DFT results

phosphoryl nitride (PON) (No. 88) by r2SCAN, quasi-harmonic to first order, at constant pressure, with the electrons' part, if any -> heat capacity at constant pressure at 300 K by r2SCAN 41.7 J/(mol K)
ordered ScGa$_{0.8}$Al$_{0.2}$ (No. 123) by DFT (r2SCAN) -> energy above hull 55 meV/atom, cohesive energy 4.11 eV/atom, states at Fermi level 0.39 per eV per atom, unenhanced Sommerfeld coefficient 1.86 mJ/(mol K²), density 4.71 g/cm³
calcium monoaluminate (CaAl$_{2}$O$_{4}$) (No. 11) by r2SCAN, harmonic, at constant volume -> harmonic heat capacity at 298 K by r2SCAN 119.7 J/(mol K) [measured: CaAl2O4 (P21/c): heat capacity 120.6 J/(mol K) (298 K)]
Zr$_{3}$NbC$_{4}$ (No. 166) by DFT (r2SCAN) -> isochoric heat capacity (50 K) 14.4 J/(mol K), isochoric heat capacity (100 K) 54.4 J/(mol K), isochoric heat capacity (200 K) 115.2 J/(mol K), isochoric heat capacity (298 K) 149.6 J/(mol K), isochoric heat capacity (600 K) 184.8 J/(mol K), isochoric heat capacity (1000 K) 193.6 J/(mol K)